| formula | symmetry | functional | result |
|---|---|---|---|
| Ca₂GaRuO₆ | P2₁/c | r²SCAN | electron effective mass in a direction tilted 17 degrees from the perpendicular to the ab plane 1.4 m_0; effective mass of electrons along the crystallographic b axis 3.0 m_0; electron m* at 17° relative to the a axis 3.5 m_0 |
| FeThF6 | I4/mmm | r²SCAN+U | electron effective mass in the ab plane 3.1 m_0; electron effective mass along the c axis 3.0 m_0 |
| EuCuScS₃ | Cmcm | r²SCAN | electron effective mass along the a axis 0.64 m_0; electron effective mass along the c axis 1.7 m_0; effective mass of electrons along the crystallographic b axis 1.9 m_0 |
| SrMgSnSe4 | Fdd2 | r²SCAN+rVV10 | electron effective mass along the c axis 1.5 m_0; effective mass of electrons along the crystallographic b axis 1.7 m_0; electron effective mass along the a axis 2.5 m_0 |